- Ti2TaVC2 in Cm: PET-OMat-S (machine-learned potential) wavenumber of the lowest-lying optical phonon at the Brillouin zone centre (negative if imaginary) 158.6 cm^-1